At the PBE0 level, LiCaAlF6 (P-31c) shows a total magnetic moment per formula unit of 0.00 μB.

According to SCAN, Mg7Be16N15 (P-1) has a net moment per formula unit of 0.00 μB.

According to HSE, manganese silicon telluride (P-31c) (remark: not the ground state) has a net moment of 14.93 μB/formula unit.

At the r²SCAN level, MnRuRh6 (P4/mmm) shows a magnetic moment per formula unit of 0.00 μB.

According to HSE, Co5PtNi2 (Cm) (remark: another spin order may be lower) has a net magnetisation per formula unit of 11.96 Bohr magnetons.

At the r2SCAN+rVV10 level, La8CoTe7 (Fm-3m) shows a magnetic moment per formula unit of 0.00 μB.

According to r2SCAN+rVV10, KFeSb (P4/nmm) has a total magnetic moment per formula unit of 0.00 μB.

At the r2SCAN+rVV10 level, MgZn3O4 (I-42m) shows a magnetic moment per formula unit of 0.00 μB.

At the r²SCAN level, Ba2NiPt4Sn3 (P-4m2) shows a total magnetic moment per formula unit of 1.07 μB.

According to r2SCAN+rVV10, CuNi(OH)2F2 (P2_1) has a net magnetic moment of 0.00 μB per formula unit.

According to r²SCAN, ThNi2 (I4_1/amd) has a magnetic moment of 0.00 μB per formula unit.

At the HSEsol level, ZnInAsTe (R3m) shows a total magnetic moment of 0.00 μB per formula unit.

According to r2SCAN+rVV10, B2S2O9 (C2) has a total spin moment of 0.00 μB per formula unit.

At the r2SCANh level, Sr24TaW7O48 (P-1) (remark: the magnetic order is undecided) shows a magnetic moment of 1.00 μB per formula unit.

At the r2SCAN+rVV10 level, SrSnSiS4 (Ama2) shows a net moment per formula unit of 0.00 μB.

At the r²SCAN level, Fe6Co5NiPt2 (Amm2) (remark: another spin order may be lower) shows a magnetic moment of 28.35 μB per formula unit.

According to DFT-LDA, WFeNi6 (P4/mmm) (remark: another spin order may be lower) has a net magnetic moment of 4.53 μB per formula unit.

At the rSCAN level, Mn2CoGe (F-43m) shows a magnetic moment of 8.91 μB per formula unit.

At the r²SCAN level, ScRuSn2 (Pnma) shows a total magnetic moment of 0.00 μB/formula unit.

According to r2SCAN+rVV10, OsPS (P2_1/c) has a net magnetic moment of 0.00 μB/formula unit.

At the r²SCAN level, GdLaSi4 (I-4m2) (remark: another spin order may be lower) shows a magnetic moment of 7.0 μB/formula unit.

At the r²SCAN level, Ti6RhBi2 (P-62m) shows a total spin moment of 0.00 μB/formula unit.

At the r2SCAN+rVV10 level, TlCuTe2 (I-42d) shows a magnetic moment per formula unit of 0.00 μB.

At the GGA-PBEsol level, Cs3RbIr2Cl2Br10 (Pmm2) (remark: another spin order may be lower) shows a total magnetic moment of 1.98 μB/formula unit.

At the r2SCAN+rVV10 level, AlMoO3(PO4) (P2_1/c) shows a net moment per formula unit of 0.00 μB.

According to r²SCAN, Li10Sm2Zn3 (I4/mmm) (remark: 4f moments left out) has a total spin moment per formula unit of 0.00 μB.

At the PBE+U level, Eu3Cu3Bi4 (I-43d) shows a magnetic moment of 0.00 μB/formula unit.

At the r2SCAN+rVV10 level, AgBiOS (P4/nmm) shows a net moment per formula unit of 0.00 μB.

At the r²SCAN level, Co5ZnGa4 (P4/mmm) shows a total magnetic moment of 0.00 μB per formula unit.

According to r2SCAN+rVV10, WMo3Te8 (P6_3/mmc) has a magnetic moment of 0.00 μB per formula unit.

At the r²SCAN level, BaPd2Zn2 (I4/mmm) shows a total magnetic moment per formula unit of 0.00 μB.

According to r²SCAN, Co4Ru2NiPdCu6 (Amm2) (remark: another spin order may be lower) has a net magnetic moment of 8.75 μB/formula unit.